DFT results

## Sc2Se2S (Immm, no. 71)
DFT (r2SCAN) results
vibrational contribution to the free energy at 50 K: 33 meV atom⁻¹
vibrational contribution to the free energy at 100 K: 30 meV atom⁻¹
vibrational contribution to the free energy at 200 K: 13 meV atom⁻¹
vibrational contribution to the free energy at 298 K: -15 meV atom⁻¹
vibrational contribution to the free energy at 600 K: -142 meV atom⁻¹
vibrational contribution to the free energy at 1000 K: -370 meV atom⁻¹

## CaEr2S4 (Pnma, no. 62)
DFT (r2SCAN) results
shear modulus: 35.9 GPa
elastic modulus (E): 92.0 GPa
transverse contraction ratio: 0.28
density: 5.16 g/cm3
bulk modulus under hydrostatic loading: 69.7 GPa
universal anisotropy factor AU: 0.51
measured: density = 5.18 g/cm³ (orthorhombic)